DFT results

1. Mn3FeCo4 (space group P4/mmm): PBEsol mean spin polarization of the phonon-limited electrical conductivity 17 %, highest spin polarisation of the phonon-limited conductivity along any direction 25 %, abs(mean current spin polarization), e–ph scattering only 17 %, lowest principal resistivity ρ_min at room temperature (phonon scattering only) 10.94 μΩ·cm